{"compound": "BiMgO2F", "space_group": "P4mm", "method": "GW (G0W0@r2SCAN)", "computed direct gap E_g^dir [eV]": 4.60, "renormalisation factor Z at the valence-band maximum": 0.76, "Z_CBM": 0.84, "computed E_g^SOC [eV]": 3.88, "computed minimum direct band gap with spin-orbit coupling [eV]": 4.25}
{"compound": "monoclinic Ba1 In2 O14 P4", "space_group": "C2/c, No. 15", "method": "HSE06", "computed direct gap E_g^dir [eV]": 6.26, "computed E_g^SOC [eV]": 6.19}
{"compound": "cubic Ce1 Pt1 Sb1", "space_group": "F-43m, No. 216", "method": "r2SCAN+rVV10", "computed direct gap E_g^dir [eV]": 0.32, "computed E_g^SOC [eV]": 0.14}
{"compound": "trigonal As2 O8 Rb3 Sc1", "space_group": "P-3m1, No. 164", "method": "HSE06", "computed direct gap E_g^dir [eV]": 6.00, "computed E_g^SOC [eV]": 5.78}
{"compound": "monoclinic Ac1 Cl1 O4 W1", "space_group": "C2/m, No. 12", "method": "r2SCAN", "computed direct gap E_g^dir [eV]": 4.44}
{"compound": "rhombohedral Br1 Cl1 H1 Y1", "space_group": "R3m, No. 160", "method": "r2SCAN+rVV10", "computed direct gap E_g^dir [eV]": 4.38}
{"compound": "monoclinic Fe1 S1 Se1", "space_group": "P2/m, No. 10", "method": "HSE06", "computed direct gap E_g^dir [eV]": 1.70, "computed E_g^SOC [eV]": 1.45}
{"compound": "triclinic Ca2 N2 Se1", "space_group": "P-1, No. 2", "method": "HSE06", "computed direct gap E_g^dir [eV]": 1.80}
{"compound": "triclinic Be2 Cu2 Hg1 O6", "space_group": "P1, No. 1", "method": "r2SCAN+rVV10", "computed direct gap E_g^dir [eV]": 0.75}
{"compound": "Sc4C3", "space_group": "I-43d", "method": "HSE06", "computed direct gap E_g^dir [eV]": 0.97}
{"compound": "tetragonal Ag2 Ba1 Te2", "space_group": "I4/mmm, No. 139", "method": "r2SCAN+rVV10", "computed direct gap E_g^dir [eV]": 1.15, "computed E_g^SOC [eV]": 0.94}
{"compound": "triclinic C16H14MnN3O4", "space_group": "P-1, No. 2", "method": "HSE06", "computed direct gap E_g^dir [eV]": 3.39, "computed E_g^SOC [eV]": 3.39}
{"compound": "triclinic C9H12BrN3O4S", "space_group": "P-1, No. 2", "method": "HSE06", "computed direct gap E_g^dir [eV]": 3.58, "computed E_g^SOC [eV]": 3.52}
{"compound": "Fe4S5", "space_group": "P4/n", "method": "HSE06", "computed direct gap E_g^dir [eV]": 2.36}
{"compound": "Rb2NbSe2S", "space_group": "C2/m", "method": "HSE06", "computed direct gap E_g^dir [eV]": 2.07, "computed E_g^SOC [eV]": 1.81}
{"compound": "tetragonal Mn2 O8 Si3", "space_group": "P-4, No. 81", "method": "HSE06", "computed direct gap E_g^dir [eV]": 2.39}